Computed values

Ca2Al6O11 (C2/m) by r2SCAN meta-GGA -> shear modulus 111 GPa, Young's modulus 275 GPa
Tl2Cu2Hf3Se8 (C2/m) by r²SCAN+rVV10 -> shear modulus 24.5 GPa, Young's modulus 60.8 GPa, Poisson ratio 0.24, density 7.86 g/cm³, hydrostatic bulk modulus 34.7 GPa, universal anisotropy index 2.0
Heusler Fe2VSi by r2SCAN meta-GGA -> shear modulus 132 GPa, Young's modulus 326 GPa
Cu5Sn2Te7 (C2) by r²SCAN+rVV10 -> shear modulus 21.0 GPa, Young's modulus 56.2 GPa, Poisson ratio 0.34, density 6.23 g/cm³, hydrostatic bulk modulus 57.0 GPa, universal anisotropy index 0.73
Fe3Co (P4/mmm) by r2SCAN meta-GGA -> shear modulus 106 GPa, Young's modulus 270 GPa, Poisson ratio 0.27, density 8.21 g/cm³, hydrostatic bulk modulus 198 GPa, universal anisotropy index 0.39
ScAg7 (Fm-3m) by r2SCAN meta-GGA -> shear modulus 35.1 GPa, Young's modulus 94.0 GPa, Poisson ratio 0.34, density 9.33 g/cm³, hydrostatic bulk modulus 97.8 GPa, universal anisotropy index 1.3
HfCoZn (Cmcm) by r2SCAN meta-GGA -> shear modulus 77.0 GPa, Young's modulus 199 GPa, Poisson ratio 0.29, density 11.3 g/cm³, hydrostatic bulk modulus 161 GPa, universal anisotropy index 0.32
Ti6CoRh (I4/mmm) by r2SCAN meta-GGA -> shear modulus 68.7 GPa, Young's modulus 177 GPa, Poisson ratio 0.29, density 6.00 g/cm³, hydrostatic bulk modulus 138 GPa, universal anisotropy index 0.40
Y2MnRh4Ge3 (P-4m2) by r2SCAN meta-GGA -> shear modulus 42.2 GPa, Young's modulus 116 GPa, Poisson ratio 0.37, density 8.18 g/cm³, hydrostatic bulk modulus 146 GPa, universal anisotropy index 0.18
calcium difluoride (Fm-3m) by r2SCAN meta-GGA -> shear modulus 44.3 GPa, Young's modulus 114 GPa, Poisson ratio 0.29, density 3.22 g/cm³, hydrostatic bulk modulus 89.7 GPa, universal anisotropy index 0.38 [experiment: shear modulus = 42.4 GPa (fluorite, 298 K), Young's modulus = 110 GPa, Poisson's ratio = 0.283 (298 K, adiabatic, Hill average of single-crystal elastic constants, ultrasonic), density = 3.181 g/cm³ (fcc), bulk modulus = 82.74 GPa]
Pd6InSnB (F-43m) by r2SCAN meta-GGA -> shear modulus 31 GPa, Young's modulus 86 GPa
Sr2MgNi4Ge3 (P-4m2) by r2SCAN meta-GGA -> shear modulus 34.4 GPa, Young's modulus 91.2 GPa, Poisson ratio 0.33, density 6.12 g/cm³, hydrostatic bulk modulus 88.2 GPa, universal anisotropy index 0.50
ScV2Ga4 (I4/mmm) by r2SCAN meta-GGA -> shear modulus 84 GPa, Young's modulus 200 GPa
Cu3VTe3S (R3m) by r2SCAN meta-GGA -> shear modulus 23.1 GPa, Young's modulus 57.5 GPa, Poisson ratio 0.25, density 5.65 g/cm³, hydrostatic bulk modulus 37.5 GPa, universal anisotropy index 0.07
Cs2SiCl6 (Fm-3m) by r²SCAN+rVV10 -> shear modulus 8 GPa, Young's modulus 21 GPa
LiTa6O6 (P4/mmm) by r2SCAN meta-GGA -> shear modulus 160 GPa, Young's modulus 399 GPa
Cs2Mg3S4 (Ibam) by r²SCAN+rVV10 -> shear modulus 17 GPa, Young's modulus 42 GPa
Sr2PdZn2P3 (P63/mmc) by r2SCAN meta-GGA -> shear modulus 42.5 GPa, Young's modulus 107 GPa, Poisson ratio 0.26, density 4.97 g/cm³, hydrostatic bulk modulus 74.1 GPa, universal anisotropy index 0.12
Pt8B2P (C2/m) by r2SCAN meta-GGA -> shear modulus 51.6 GPa, Young's modulus 142 GPa, Poisson ratio 0.38, density 17.1 g/cm³, hydrostatic bulk modulus 192 GPa, universal anisotropy index 3.9
K3NaSn3Se8 (P4/nbm) by r²SCAN+rVV10 -> shear modulus 11 GPa, Young's modulus 27 GPa
MnAlTi5TaO16 (Cmm2) by r²SCAN+U -> shear modulus 123 GPa, Young's modulus 314 GPa
Zr4BiAsP2 (P-6m2) by r2SCAN meta-GGA -> shear modulus 74.3 GPa, Young's modulus 186 GPa, Poisson ratio 0.25, density 7.13 g/cm³, hydrostatic bulk modulus 123 GPa, universal anisotropy index 0.55
Mn2Pd5Pt2 (P-1) by r2SCAN meta-GGA -> shear modulus 62.7 GPa, Young's modulus 168 GPa, Poisson ratio 0.34, density 12.8 g/cm³, hydrostatic bulk modulus 179 GPa, universal anisotropy index 1.0
CaSc3In4 (R-3m) by r2SCAN meta-GGA -> shear modulus 22.5 GPa, Young's modulus 60.0 GPa, Poisson ratio 0.34, density 5.57 g/cm³, hydrostatic bulk modulus 60.7 GPa, universal anisotropy index 11